trigonal CuSc₂AlO₅ in P3m1
functional: AK13
median photon energy of the optical transitions: 7.516 eV